Simulation summary

r2SCAN+rVV10 gives Ra3TiS5 [I4/mcm] (at 300 K) a frequency at which the normalised accumulated lattice thermal conductivity for 100 nm crystallites reaches 50% of 35 1/cm and a frequency at which the normalised accumulated lattice thermal conductivity for 100 nm crystallites reaches 90% of 168 1/cm.